Calculated properties

RhIn5 (I4/mcm) was studied in r²SCAN, where its unscreened plasma frequency equals 3.90 eV, its RMS Fermi velocity equals 5.68 ×10⁵ m/s, its bulk resistivity × electron mean free path equals 19.8 ×10⁻¹⁶ Ω m², its lowest free-carrier plasma energy equals 3.46 eV, its maximum plasma energy ħω_p equals 4.67 eV and its product of bulk resistivity and mean free path (ρ_0λ) along the optimal axis equals 14.0 ×10⁻¹⁶ Ω m².
The (110) surface of K2HfF6 (Fm-3m) (ending in 2 F over K2HfF2, from the bulk band edges) was studied in r²SCAN, where its surface electron affinity (EA) equals 1.27 eV.
monoclinic SnK2Cs2GeF12 (C2) was studied in SevenNet-l3i5 (machine-learned potential), where its formation energy per atom equals -2.79 eV atom⁻¹.
Within r²SCAN, YMnRu (Imma) is found to have an average Bader volume per Y atom of 15.2 Å3, an average Bader volume per Mn atom of 16.0 Å3 and an average Bader volume per Ru atom of 22.9 Å3.
Within r²SCAN, AlGa3P2Sb2 (C2) (-3% biaxial strain in the (100) plane) is found to have a minimum optical phonon frequency ω_min at the Γ point (imaginary modes negative) of 74.46 1/cm, an average ε_∞ of 11.19 and an orientationally averaged refractive index in the long-wavelength limit of 3.345.
Within r²SCAN, monoclinic Eu2F5 (C2/c) is found to have an unscreened plasma frequency of 0.19 eV, an RMS Fermi velocity of 0.10 ×10⁵ m/s, a bulk resistivity × electron mean free path of 136 ×10⁻¹⁶ Ω m², a lowest free-carrier plasma energy of 0.14 eV, a maximum plasma energy ħω_p of 0.22 eV and a product of bulk resistivity and mean free path (ρ_0λ) along the optimal axis of 109 ×10⁻¹⁶ Ω m².
Sc2Mg3Al3 (Pm) was studied in r²SCAN, where its bulk modulus equals 66 GPa.
trigonal GaInY2C2O2 (P3m1) (1 + 1 superlattice) was studied in DFT-LDA (remark: doubtful: it includes the strain energy of another functional's geometry), where its formation energy per atom equals -1.39 eV atom⁻¹.